DFT results

wurtzite-derived Mg2N3Sb, self-trapped hole / DFT-r2SCAN / energy gain upon self-trapping 0.06 eV / level energy relative to the VBM (E − E_VBM) 0.51 eV / distortion energy E_dist 0.45 eV
monoclinic Ra4SSe5Sr2 (space group C2/m) / DFT-r2SCAN (remark: doubtful) / hole effective mass (harmonic mean over directions) 0.538 m_0
rhombohedral Cl6NaTl2Y (space group R-3) / r²SCAN+rVV10 / energy above the ground-state hull 22 meV/atom / cohesive energy Ec 3.82 eV per atom / density ρ 4.33 g/cc / formation energy with SOC -1.979 eV per atom
orthorhombic CdF6GaTl (space group Imma) / DFT-r2SCAN / Tl 6s orbital occupancy per atom 1.9 / mean energy of the filled thallium 6s states measured from the valence band edge -1.28 eV / Tl 6p orbital occupancy per atom 0.3 / mean energy of the filled thallium 6p states measured from the valence band edge -2.36 eV / Cd 4d orbital occupancy per atom 10 / mean energy of the filled cadmium 4d states measured from the valence band edge -5.40 eV
trigonal Bi3S2Te (space group P-3m1) / r²SCAN+rVV10 / ε2^inter(3 eV) 31 / ε2^inter(5 eV) 4.6
MgHfCoRh (space group P4mm) / DFT-r2SCAN / plasma frequency ωp 2.57 eV / Fermi-surface rms average of vF 3.37 ×10⁵ m/s / ρ0 × λ 27.6 ×10⁻¹⁶ Ω m² / minimum plasma energy ħω_p 1.52 eV / Drude plasma energy (maximum over directions) 2.96 eV / best-axis ρλ 21.4 ×10⁻¹⁶ Ω m²
TaNi6Cu5 (space group P2/m) / DFT-r2SCAN / theoretical Eg^SOC 0.00 eV
CuCl (space group Pa-3), electrons / r²SCAN + SOC (remark: The undoped crystal's own electrons and holes change the coefficient by 10 μV/K or more up to 10¹⁸ per cm³ at 900 K, and the second set's often at heavier doping and lower temperature too. Those values hang on the gap, and on giving electrons and holes the same relaxation time. r2SCAN usually makes a gap too narrow. HSE06 gives these bands a gap of 2.13 eV) / Seebeck coefficient at 600 K and a carrier concentration of 1e+18 cm⁻³ -421 μV/K / Seebeck coefficient at 600 K and a carrier concentration of 1e+19 cm⁻³ -230 μV/K / Seebeck coefficient at 600 K and a carrier concentration of 1e+20 cm⁻³ -81 μV/K
monoclinic Ag2BaPbSSe3 (space group Cm) / r²SCAN-L / ΔHf -0.73 eV per atom
triclinic Hf4NbSe6Te6W (space group P1) / rVV10 / theoretical energy band gap 0.00 eV
tetragonal As4CdGa6Se4 (space group P-42m) / r²SCAN+rVV10 / V/N 23.9 Å³/atom
Mg3Au8 (space group C2/m) / DFT-r2SCAN / orbital-resolved DOS at EF for Au 5d (eV⁻¹ per Au atom) 0.060
TaVB4 (space group Immm) / DFT-r2SCAN / Fermi-level density of states g(EF) in the presence of SOC 0.25 per eV per atom / atomization energy per atom with SOC 6.87 eV per atom
trigonal CaLaPt2Zn2 (space group P-3m1) / DFT-r2SCAN / 450 nm reflectance 45 % / 550 nm reflectance 54 % / 633 nm reflectance 61 % / 650 nm reflectance 62 %
orthorhombic Ni2Pt5Zn (space group Pbam) / DFT-r2SCAN / orbital-resolved DOS at EF for Ni 3d (eV⁻¹ per Ni atom) 1.05 / orbital-resolved DOS at EF for Pt 5d (eV⁻¹ per Pt atom) 0.61 / orbital-resolved DOS at EF for Zn 3d (eV⁻¹ per Zn atom) 0.012
tetragonal CaCuIn3 (space group I4mm) / DFT-r2SCAN / magnitude of CQ(Cu) 10.8 MHz / frequency of the uppermost Cu NQR line 5.41 MHz
tetragonal Br4Cu2Mn (space group I-42m) / r²SCAN+U+rVV10 / net magnetization 0.71 Bohr magnetons per atom
hexagonal LiPSr (space group P6_3/mmc) / DFT-r2SCAN / ΔHf -1.15 eV per atom
rhombohedral Y6CmO12 (space group R-3) / r²SCAN shifted to the HSE06 gap / long-wavelength refractive index 2.21 / high-frequency dielectric constant ε∞ 4.89 / index of refraction n for 589 nm light 2.49 / long-wavelength refractive-index anisotropy 0.072 / birefringence (λ = 589 nm) 0.064 / direct optical absorption onset E_onset at 1 μm⁻¹ 1.95 eV
triclinic C32H26CoF6N2O6 (space group P-1) / r²SCAN+rVV10 / μ_N 0.03 Bohr magnetons / μ_Co 2.57 Bohr magnetons
tetragonal AsCu5Mn (space group P4/mmm), at p = 20 GPa / PBEsol+SOC / net magnetization 0.55 Bohr magnetons per atom
B-Nb2O5 (space group C2/c), Nb self-interstitial (Nb_i) / DFT-HSE06 (remark: further charges may be stable) / ZPL (h⁺ capture at q = +4) 3.11 eV / dFC (hole capture, initial charge state +4) 1.11 eV / average phonon energy ⟨ħω⟩ for hole trapping at a defect of charge +4 68 meV / lower limit on the Huang–Rhys factor for hole capture by a center of charge +4 16.4 / classical NMP hole-capture barrier (initial charge state +4) 0.90 eV / PL peak position for radiative hole capture by the +4 charge state 2.00 eV
cubic ZrIr3(110) on rhombohedral BaTiO3(11-20) / r²SCAN+rVV10 (remark: this method failed a lab check: work of separation) / work of separation per unit area 1.95 J/m2
tetragonal Ag2GeHgTe4 (space group I-4) / MACE-MPA-0 (machine-learned potential) / V/N 33.7 Å³/atom